compound; symmetry; theory; result
Y3RuIr2In2Sn; Amm2; r2SCAN; "Sn 5p PDOS per atom integrated over occupied states 2.7; Sn 5p-band center vs. EF (occupied states) -3.20 eV"
Ag2Ga5Al5; C2/m; r2SCAN; "Ag 4d PDOS per atom integrated over occupied states 9.7; Ag 4d-band center vs. EF (occupied states) -5.91 eV; Ga 4s PDOS per atom integrated over occupied states 1.2; Ga 4s-band center vs. EF (occupied states) -5.72 eV; Ga 4p PDOS per atom integrated over occupied states 2.0; Ga 4p-band center vs. EF (occupied states) -4.10 eV"